We ran r²SCAN+rVV10+SOC on triclinic GaHg$_{2}$CuSe$_{2}$S$_{2}$ in P1, #1 and found that its unit cell volume is 184.9 Å³ and its number of atoms in the cell is 8.
We ran DFT-PBE on orthorhombic PbK$_{2}$PBr in Cmmm, #65 and found that its unit cell volume (10 atoms) is 369.4 Å³ and its volume per atom is 36.94 Å³.
We ran r²SCAN+rVV10 on orthorhombic strontium zinc arsenide (Sr$_{2}$ZnAs$_{2}$) in Ibam, #72 and found that its volume of the unit cell (20 atoms) is 531.2 Å³ and its volume per atom is 26.56 Å³.
We ran DFT (r2SCAN) on tetragonal potassium palladium indium telluride (KPd$_{2}$InTe$_{4}$) in I$\bar{4}$2m, #121 and found that its cell volume (Z = 2) is 497.3 Å³.
When rhombohedral Si$_{3}$Te$_{4}$ in R$\bar{3}$m, #166 is calculated with rVV10, the unit cell volume (hexagonal axes) is 568.0 Å³, the number of formula units Z is 3 and the volume per atom is 27.05 Å³.
When orthorhombic La-Zr-Co-Au compound LaZrCoAu in Amm2, #38 is calculated with DFT-PBEsol, the unit cell volume is 164.5 Å³ and the number of atoms in the cell is 8.
When cubic PbZrO3 in Pm-3m is calculated with DFT-PBE, the volume of the conventional unit cell is 73.05 Å³ and the number of atoms in the cell is 5.
When Ti2MoAl in P4/mmm is calculated with DFT (r2SCAN), the cell volume V (4 atoms) is 64.20 Å³ and the volume per atom is 16.05 Å³.